Simulation summary

Q: What does DFT-r2SCAN give for monoclinic Y4Ta2Ga3C3 (#15)?
A: The worst-axis ρ_0λ is 88.1 ×10⁻¹⁶ Ω m².

Task: estimate the DFT-r2SCAN result for tetragonal Sc2Mg8Ag (#123).
Answer: worst-axis ρ_0λ 20.8 ×10⁻¹⁶ Ω m²

Q: What does DFT-r2SCAN give for monoclinic Ca4Ge5Si2 (#10)?
A: The worst-axis ρ_0λ is 28.7 ×10⁻¹⁶ Ω m².

Q: What does DFT-r2SCAN give for monoclinic Zr2ZnSb (#11)?
A: The worst-axis ρ_0λ is 35.1 ×10⁻¹⁶ Ω m².

Task: estimate the DFT-r2SCAN result for tetragonal Ag4Au5In (#123).
Answer: worst-axis ρ_0λ 10.6 ×10⁻¹⁶ Ω m²

Task: estimate the DFT-r2SCAN result for hexagonal Nb2BSb (#194).
Answer: worst-axis ρ_0λ 31.1 ×10⁻¹⁶ Ω m²

Q: What does DFT-r2SCAN give for Ba2PtSn6 (P-3m1)?
A: The worst-axis ρ_0λ is 29.2 ×10⁻¹⁶ Ω m².

Q: What does DFT-r2SCAN give for trigonal LaSc2P3 (#164)?
A: The worst-axis ρ_0λ is 72.7 ×10⁻¹⁶ Ω m².

Q: What does DFT-r2SCAN give for tetragonal SrCaRh2Ge2 (#99)?
A: The worst-axis ρ_0λ is 17.3 ×10⁻¹⁶ Ω m².

Task: estimate the DFT-r2SCAN result for hexagonal Hf3CoNi2Al3 (#189).
Answer: worst-axis ρ_0λ 43.9 ×10⁻¹⁶ Ω m²

Q: What does DFT-r2SCAN give for Sc3NiRu2Ga3 (P-62m)?
A: The worst-axis ρ_0λ is 19.5 ×10⁻¹⁶ Ω m².

Task: estimate the DFT-r2SCAN result for rhombohedral CaCo12B6 (#166).
Answer: worst-axis ρ_0λ 25.3 ×10⁻¹⁶ Ω m² and spin polarization of the current 78 %

Q: What does DFT-r2SCAN give for MoPt2GeSi2 (Pmc21)?
A: The worst-axis ρ_0λ is 45.9 ×10⁻¹⁶ Ω m².

Q: What does DFT-r2SCAN give for monoclinic SrPt2SnSb (#11)?
A: The worst-axis ρ_0λ is 52.9 ×10⁻¹⁶ Ω m².

Q: What does DFT-r2SCAN give for orthorhombic Rh3PtGa2 (#26)?
A: The worst-axis ρ_0λ is 22.1 ×10⁻¹⁶ Ω m².

Task: estimate the DFT-r2SCAN result for orthorhombic V2Ga (#63).
Answer: worst-axis ρ_0λ 23.2 ×10⁻¹⁶ Ω m²